Simulation summary

[GGA-PBEsol] hexagonal LiRuP in P-62m: volume of the unit cell (Z = 3) = 111.2 Å³